First-principles data

crystal  space group  case  functional  remark  result
SbSc  P6_3/mmc  -  HSE  -  density of states within about 0.2 eV of the Fermi level 0.055 states/eV per atom
ordered Nb2In0.5Al0.5C  P-6m2  -  optB88-vdW  -  density of states within about 0.2 eV of the Fermi level 0.464 states/eV per atom
L12 HfPt3  -  -  r2SCAN+SOC  -  density of states within about 0.2 eV of the Fermi level 0.058 states/eV per atom
(110)-oriented MgRhRuZr surface  F-43m  film 4.5 angstroms in thickness  r²SCAN  -  density of states within about 0.2 eV of the Fermi level 0.995 states/eV per atom
AgCo4Cu  P4/mmm  -  SCAN  -  density of states within about 0.2 eV of the Fermi level 0.710 states/eV per atom; spin polarisation near the Fermi level -64.17 %; largest spin moment on one atom 1.882 μB
CoIrNbRu  Pmmm  pressurized to 6 GPa  HSE  -  density of states within about 0.2 eV of the Fermi level 0.456 states/eV per atom; mean Fermi velocity 6.070 10⁵ m/s
Co5Ga  Cmmm  -  N12  -  density of states within about 0.2 eV of the Fermi level 1.369 states/eV per atom; spin polarisation near the Fermi level -65.06 %; largest spin moment on one atom 1.342 μB
BiSbZr2  R3m  uniaxial strain ∥ [0001]: -2.25%, transverse dimensions constant  HISS  -  density of states within about 0.2 eV of the Fermi level 0.166 states/eV per atom; mean Fermi velocity 3.286 10⁵ m/s
CoNiTa  Cmcm  -  HISS  -  density of states within about 0.2 eV of the Fermi level 0.364 states/eV per atom
Pt5Rh  C2/m  +3.6% axial strain in the [100] direction  r2SCAN+SOC  -  density of states within about 0.2 eV of the Fermi level 1.709 states/eV per atom; energy relative to the unstrained cell 10.83 meV/atom; uniaxial stress, positive in tension 6.168 GPa
Al2CoRh  Fm-3m  -  GGA-PBEsol  -  density of states within about 0.2 eV of the Fermi level 0.394 states/eV per atom; mean Fermi velocity 3.858 10⁵ m/s; shear modulus (Hill average) 101.0 GPa; Young's modulus (Hill average) 259.6 GPa; elastic constant C11 296.8 GPa; elastic constant C12 153.9 GPa
Ge2Ta2W  P4/mbm  under biaxial strain of -3% in the (001) plane  HSE  -  density of states within about 0.2 eV of the Fermi level 0.408 states/eV per atom
Ca4Fe  Pm-3m  -  r2SCAN+SOC  -  density of states within about 0.2 eV of the Fermi level 0.655 states/eV per atom; largest spin moment on one atom 2.781 μB; largest orbital moment on one atom, in size 0.053 μB
In3Sn  Pm-3m  -  GGA-PBEsol  doubtful  density of states within about 0.2 eV of the Fermi level 0.424 states/eV per atom; mean Fermi velocity 11.22 10⁵ m/s
Ti4CoAl3  Cm  (010) surface, 7.5 Å film  HISS  -  density of states within about 0.2 eV of the Fermi level 0.563 states/eV per atom
TaMo3  Fm-3m  -  GGA-PBEsol  -  density of states within about 0.2 eV of the Fermi level 0.489 states/eV per atom; mean Fermi velocity 6.922 10⁵ m/s; Drude plasma energy (mean over directions) 7.385 eV; resistivity times mean free path, ρλ (mean over directions) 7.384 10⁻¹⁶ Ω m²